Q: What does DFT-HSE06 give for AsAu4Cs2P (Amm2)?
A: The energy of mixing ΔE_mix (reference states: CsAu2P and CsAu2As, both in space group Cmcm) is 3.460 meV atom⁻¹.